First-principles data

We ran MACE-MPA-0 (machine-learned potential) on HfGeO4 [I41/a] and found that its volume of the conventional unit cell (24 atoms) is 253.2 Å³. When ZrS [P6_3/mmc] is calculated with r2SCAN meta-GGA, the volume of the conventional unit cell (Z = 2) is 70.89 Å³. We ran PET-MAD-S 1.6 (machine-learned potential) on In2AlAs2Sb [P3m1] and found that its volume of the conventional unit cell (Z = 1) is 172.4 Å³ and its volume per atom is 28.74 Å³. When In3AlN4 [Pm] is calculated with r2SCAN+D3(BJ), the volume of the conventional unit cell is 112.2 Å³ and the number of formula units Z is 1.